First-principles data

r2SCAN+rVV10 predicts that Zn2Sn2As3P [P1] has a calculated minimum vertical gap between the valence and conduction bands of 0.58 eV.
DFT-r2SCAN gives La4ON3 [Cmmm] a 5d-projected electron count per La site in the occupied bands of 1.4, a DOS-weighted average of E − EF over occupied La 5d states of -2.72 eV, a 4f-projected electron count per La site in the occupied bands of 0.2, a DOS-weighted average of E − EF over occupied La 4f states of -2.48 eV, a 2p-projected electron count per O site in the occupied bands of 4.8 and a DOS-weighted average of E − EF over occupied O 2p states of -4.67 eV.
DFT-r2SCAN gives CrPt4CuGa2 [P4/mmm] a magnitude of CQ(Cu) of 9.63 MHz and a highest ν_NQR(Cu) of 4.85 MHz.
DFT-r2SCAN gives Ca2ZnSn [Fm-3m] a 3d-projected electron count per Zn site in the occupied bands of 10, a DOS-weighted average of E − EF over occupied Zn 3d states of -7.62 eV, a 5s-projected electron count per Sn site in the occupied bands of 1.7, a DOS-weighted average of E − EF over occupied Sn 5s states of -7.43 eV, a 5p-projected electron count per Sn site in the occupied bands of 4.3 and a DOS-weighted average of E − EF over occupied Sn 5p states of -1.95 eV.